formula  space group  theory  remark  result
Ba2PVO6  P4/mmm  PET-OMat-S (machine-learned potential)  -  unit cell volume (10 atoms) 127.3 Å³
Ti2CS  P63/mmc  PBEsol  -  conventional cell volume 96.72 Å³; number of atoms in the cell 8
Sn2GeSiAs4  I-42m  PBEsol  doubtful: it relaxed to a cell whose proportions differ from the given one's by over 8%  volume of the unit cell 387.6 Å³; number of formula units Z 2; volume per atom 24.23 Å³
Se4 Ta1 Ti1  P2/m  r2SCAN+rVV10  -  cell volume (Z = 1) 136.1 Å³; volume per atom 22.68 Å³